Computed values

Within r2SCAN+rVV10, NpBa<sub>2</sub>K<sub>3</sub>Se<sub>6</sub> in C2/m, monoclinic is found to have an energy above hull (E<sub>hull</sub>) of 42 meV/atom, a cohesive energy (E<sub>coh</sub>) of 4.12 eV atom⁻¹, a theoretical density of 4.59 g/cc and a heat of formation with spin-orbit effects included of -1.760 eV atom⁻¹. Within r2SCAN+rVV10, C<sub>8</sub>H<sub>4</sub>CuN<sub>2</sub>O<sub>4</sub> in Pnma, orthorhombic is found to have an energy above hull (E<sub>hull</sub>) of 333 meV/atom, a cohesive energy (E<sub>coh</sub>) of 5.31 eV atom⁻¹ and a theoretical density of 2.28 g/cc. K<sub>2</sub>Sb<sub>4</sub>O<sub>7</sub> in C2/c, monoclinic was studied in r2SCAN, where its energy above hull (E<sub>hull</sub>) equals 19 meV/atom, its cohesive energy (E<sub>coh</sub>) equals 4.00 eV atom⁻¹, its theoretical density equals 4.23 g/cc and its heat of formation with spin-orbit effects included equals -1.545 eV atom⁻¹. NpBa<sub>2</sub>K<sub>2</sub>O<sub>6</sub> in C2/m, monoclinic was studied in r2SCAN, where its energy above hull (E<sub>hull</sub>) equals 46 meV/atom, its cohesive energy (E<sub>coh</sub>) equals 5.21 eV atom⁻¹, its theoretical density equals 4.88 g/cc and its heat of formation with spin-orbit effects included equals -2.764 eV atom⁻¹. Within r2SCAN+rVV10, C<sub>26</sub>H<sub>28</sub>CoF<sub>2</sub>N<sub>4</sub>O<sub>10</sub> in P-1, triclinic is found to have an energy above hull (E<sub>hull</sub>) of 189 meV/atom, a cohesive energy (E<sub>coh</sub>) of 4.95 eV atom⁻¹ and a theoretical density of 1.68 g/cc. WBe<sub>3</sub>N<sub>4</sub> in Pmn2<sub>1</sub>, orthorhombic was studied in r2SCAN, where its energy above hull (E<sub>hull</sub>) equals 0.0 meV/atom, its cohesive energy (E<sub>coh</sub>) equals 5.79 eV atom⁻¹, its theoretical density equals 6.23 g/cc and its heat of formation with spin-orbit effects included equals -0.970 eV atom⁻¹. Within r2SCAN+rVV10, NH<sub>4</sub>Sb(PO<sub>4</sub>)F·H<sub>2</sub>O in P-1, triclinic is found to have an energy above hull (E<sub>hull</sub>) of 0.0 meV/atom, a cohesive energy (E<sub>coh</sub>) of 4.13 eV atom⁻¹, a theoretical density of 2.99 g/cc and a heat of formation with spin-orbit effects included of -1.440 eV atom⁻¹. Nd<sub>2</sub>LiCsS<sub>4</sub> in Cmcm, orthorhombic was studied in r2SCAN+rVV10 (remark: 4f levels left out), where its energy above hull (E<sub>hull</sub>) equals 0.0 meV/atom and its theoretical density equals 4.36 g/cc. HgLiRbF<sub>4</sub> in P2<sub>1</sub>/m, monoclinic was studied in r2SCAN, where its energy above hull (E<sub>hull</sub>) equals 45 meV/atom, its cohesive energy (E<sub>coh</sub>) equals 3.31 eV atom⁻¹, its theoretical density equals 5.66 g/cc and its heat of formation with spin-orbit effects included equals -2.406 eV atom⁻¹. K3Ta(O2)4 in I-42m was studied in r2SCAN, where its energy above hull (E<sub>hull</sub>) equals 122 meV/atom, its cohesive energy (E<sub>coh</sub>) equals 4.34 eV atom⁻¹, its theoretical density equals 3.93 g/cc and its heat of formation with spin-orbit effects included equals -1.571 eV atom⁻¹. Within r2SCAN+U, Sr3MnO5 in I4/mcm is found to have an energy above hull (E<sub>hull</sub>) of 130 meV/atom and a theoretical density of 4.97 g/cc. Within r2SCAN, K2Li2PaS4 in C2/m is found to have an energy above hull (E<sub>hull</sub>) of 9 meV/atom, a cohesive energy (E<sub>coh</sub>) of 4.27 eV atom⁻¹, a theoretical density of 3.50 g/cc and a heat of formation with spin-orbit effects included of -1.704 eV atom⁻¹. Within r2SCAN, Rb<sub>3</sub>GdB<sub>2</sub>O<sub>6</sub> in P-3m1, trigonal is found to have an energy above hull (E<sub>hull</sub>) of 0.0 meV/atom, a cohesive energy (E<sub>coh</sub>) of 5.60 eV atom⁻¹ and a theoretical density of 4.49 g/cc. Within r2SCAN+rVV10, Ta<sub>3</sub>SeBr<sub>4</sub>Cl<sub>3</sub> in P3m1, trigonal is found to have an energy above hull (E<sub>hull</sub>) of 0.0 meV/atom, a cohesive energy (E<sub>coh</sub>) of 4.68 eV atom⁻¹, a theoretical density of 6.46 g/cc and a heat of formation with spin-orbit effects included of -1.255 eV atom⁻¹. PuSr<sub>2</sub>KCl<sub>8</sub> in P2/m, monoclinic was studied in r2SCAN+rVV10, where its energy above hull (E<sub>hull</sub>) equals 91 meV/atom, its cohesive energy (E<sub>coh</sub>) equals 4.20 eV atom⁻¹, its theoretical density equals 3.25 g/cc and its heat of formation with spin-orbit effects included equals -2.606 eV atom⁻¹. Within r2SCAN, Zn<sub>2</sub>NaRb<sub>7</sub>O<sub>6</sub> in P-1, triclinic is found to have an energy above hull (E<sub>hull</sub>) of 1 meV/atom, a cohesive energy (E<sub>coh</sub>) of 3.00 eV atom⁻¹ and a theoretical density of 4.18 g/cc. Within r2SCAN+rVV10, CdBa<sub>2</sub>Te<sub>2</sub>F<sub>2</sub> in P-4m2, tetragonal is found to have an energy above hull (E<sub>hull</sub>) of 0.0 meV/atom, a cohesive energy (E<sub>coh</sub>) of 4.39 eV atom⁻¹, a theoretical density of 5.77 g/cc and a heat of formation with spin-orbit effects included of -2.587 eV atom⁻¹. Ag<sub>3</sub>Dy<sub>2</sub>CsTe<sub>5</sub> in Cmcm, orthorhombic was studied in r2SCAN+rVV10 (remark: 4f levels left out), where its energy above hull (E<sub>hull</sub>) equals 0.0 meV/atom, its theoretical density equals 6.97 g/cc and its heat of formation with spin-orbit effects included equals -1.032 eV atom⁻¹. Within r2SCAN, PdAgNa<sub>2</sub>F<sub>6</sub> in P1, triclinic is found to have an energy above hull (E<sub>hull</sub>) of 27 meV/atom, a cohesive energy (E<sub>coh</sub>) of 3.48 eV atom⁻¹ and a theoretical density of 4.39 g/cc. C<sub>11</sub>H<sub>14</sub>N<sub>2</sub>O<sub>5</sub> in P2<sub>1</sub>, monoclinic was studied in r2SCAN+rVV10, where its energy above hull (E<sub>hull</sub>) equals 192 meV/atom, its cohesive energy (E<sub>coh</sub>) equals 4.80 eV atom⁻¹ and its theoretical density equals 1.50 g/cc. OsCl<sub>2</sub>F<sub>3</sub> in P-1, triclinic was studied in r2SCAN+rVV10, where its energy above hull (E<sub>hull</sub>) equals 25 meV/atom, its cohesive energy (E<sub>coh</sub>) equals 3.73 eV atom⁻¹, its theoretical density equals 4.65 g/cc and its heat of formation with spin-orbit effects included equals -1.415 eV atom⁻¹. Within r2SCAN+U+rVV10, MnZnTl<sub>2</sub>Br<sub>6</sub> in I4, tetragonal is found to have an energy above hull (E<sub>hull</sub>) of 58 meV/atom, a theoretical density of 5.90 g/cc and a heat of formation with spin-orbit effects included of -0.984 eV atom⁻¹. Within r2SCAN+rVV10, C<sub>19</sub>H<sub>17</sub>ClO<sub>2</sub> in P-1, triclinic is found to have an energy above hull (E<sub>hull</sub>) of 188 meV/atom, a cohesive energy (E<sub>coh</sub>) of 5.07 eV atom⁻¹ and a theoretical density of 1.42 g/cc. MoVF<sub>6</sub> in R-3, rhombohedral was studied in r2SCAN+U, where its energy above hull (E<sub>hull</sub>) equals 0.0 meV/atom and its theoretical density equals 4.10 g/cc.